With GGA-PBE, we obtain for HgZnS2 (R3m) a unit cell volume (hexagonal axes) of 281.0 Å³, a number of formula units Z of 3 and a volume per atom of 23.42 Å³.
Calculations on CCrNTa (Pmm2) with GGA-PBEsol yield a unit-cell volume of 38.18 Å³ and a number of atoms in the cell of 4.
Calculations on Se2SnTe2Zn2 (P2) with r²SCAN+D3(BJ)-ATM yield a unit cell volume (Z = 1) of 199.1 Å³.
Calculations on CrCsF4 (P-62m) with r²SCAN+U yield a cell volume V (18 atoms) of 310.3 Å³.